monoclinic Al3Te2Se2 [C2/m, monoclinic]; r2SCAN; unit cell volume 331.5 Å³; number of formula units Z 2
orthorhombic Sr2Ru4Ge2AsP [Amm2, orthorhombic]; PBEsol; cell volume 364.8 Å³; number of formula units Z 2
tetragonal niobium palladium antimonide (NbPd14Sb) [P4/mmm, tetragonal]; r2SCAN; unit cell volume 245.0 Å³; number of atoms in the cell 16
monoclinic Rh-Pt compound RhPt5 [C2/m, monoclinic]; PET-OMat-S (machine-learned potential); volume of the unit cell 184.3 Å³; number of formula units Z 2
hexagonal scandium zirconium silver antimonide (Sc2Zr3AgSb3) [P63/mcm, hexagonal]; PBE; unit cell volume 391.5 Å³; number of atoms in the cell 18
orthorhombic FeOCl [Pmmn, orthorhombic]; RPBE (remark: it relaxed far from the starting structure); conventional cell volume (6 atoms) 122.0 Å³
orthorhombic Ni5ZrO4(BO3)2 [Pmc21, orthorhombic]; HSE06; volume of the conventional unit cell 356.0 Å³; number of atoms in the cell 36
orthorhombic Ag-In compound Ag7In [Fmmm, orthorhombic]; LDA; unit-cell volume 528.5 Å³; number of formula units Z 4; volume per atom 16.52 Å³
tetragonal Ca [I4/mmm, tetragonal]; r²SCAN+rVV10; unit cell volume 85.99 Å³; number of atoms in the cell 2
rhombohedral SrCaTeSe [R3m, rhombohedral]; r²SCAN+rVV10; volume of the conventional unit cell (hexagonal axes) 373.6 Å³; number of atoms in the cell 12
monoclinic C13H9NO2 [P21, monoclinic]; r²SCAN+rVV10; volume of the unit cell (Z = 2) 469.0 Å³; volume per atom 9.380 Å³
triclinic AgLiCdSiSeS3 [P1, triclinic]; r2SCAN; volume of the unit cell (Z = 1) 176.9 Å³; volume per atom 22.11 Å³
stishovite (SiO2) [P42/mnm, tetragonal]; PBE; unit cell volume 48.27 Å³; number of atoms in the cell 6
rhombohedral Ca-In compound Ca4In3 [R-3, rhombohedral]; r2SCAN; unit cell volume (hexagonal axes) 1241 Å³; number of atoms in the cell 42
monoclinic Sr-In-Al compound SrInAl [C2/m, monoclinic]; r2SCAN; unit-cell volume 328.9 Å³; number of atoms in the cell 12
tetragonal La2Pd4As3Sb [P-4m2, tetragonal]; r²SCAN+SOC; cell volume 205.3 Å³; number of formula units Z 1